## FeCoS₂ [Aem2], temperature: 600 K
r²SCAN+rVV10 results
lattice thermal conductivity within one 100 nm grain (a): 3.8 W/(m K)
lattice thermal conductivity within one 100 nm grain (b): 4.1 W/(m K)
lattice thermal conductivity within one 100 nm grain (c): 0.72 W/(m K)